Computed values

crystal & space group & method & result \\
\hline
SrPtSb & No. 187 & r²SCAN & cell volume (3 atoms) 80.74 Å³ \\
La$_2$AgTl & No. 123 & r²SCAN & conventional cell volume 118.2 Å³; number of atoms in the cell 4; volume per atom 29.54 Å³ \\
CuAu$_2$Zn$_3$ & No. 123 & r²SCAN & unit-cell volume (Z = 1) 87.45 Å³ \\
NiCu$_6$ & No. 148 & HSE & cell volume V (hexagonal axes, 21 atoms) 245.7 Å³ \\